Calculated properties

amorphous Ge$_{44}$Se$_{24}$Te$_{32}$
functional: r2SCAN+rVV10
remark: a learned potential made the glass
harmonic heat capacity (100 K): 0.204 J/(g K)
harmonic heat capacity (150 K): 0.236 J/(g K)
harmonic heat capacity (200 K): 0.250 J/(g K)
harmonic heat capacity (250 K): 0.257 J/(g K)
harmonic heat capacity (300 K): 0.262 J/(g K)
harmonic heat capacity (400 K): 0.266 J/(g K)